Calculated properties

According to DFT (PBEsol), ordered Mg₀.₂₅Cd₀.₇₅Se₀.₂₅Te₀.₇₅ (#156) has a cell volume per atom of 32.4 Å3/atom. At the r2SCAN meta-GGA level, Cs₂RbRh₃F₁₂ (#166) shows a cell volume per atom of 17.1 Å3/atom.